First-principles data

[r2SCAN] trigonal RbInMo2O8 [#164]: net moment = 0.00 μB/formula unit
[LDA] ε-Fe3N: total magnetic moment per formula unit = 5.21 μB